With PET-OMAD-S (machine-learned potential), we obtain for Sc$_{2}$SnN in Immm, #71 (remark: doubtful: it relaxed to a cell whose proportions differ from the given one's by over 8%) a unit cell volume of 149.6 Å³, a number of formula units Z of 2 and a volume per atom of 18.70 Å³.